r2SCAN+rVV10 gives amorphous Hf52Ta48 oxide (remark: a learned potential made the glass) a phonon heat capacity C$_v$(100 K) in the harmonic approximation of 0.119 kJ/(kg K), a phonon heat capacity C$_v$(150 K) in the harmonic approximation of 0.176 kJ/(kg K), a phonon heat capacity C$_v$(200 K) in the harmonic approximation of 0.221 kJ/(kg K), a phonon heat capacity C$_v$(250 K) in the harmonic approximation of 0.254 kJ/(kg K), a phonon heat capacity C$_v$(300 K) in the harmonic approximation of 0.280 kJ/(kg K) and a phonon heat capacity C$_v$(400 K) in the harmonic approximation of 0.313 kJ/(kg K).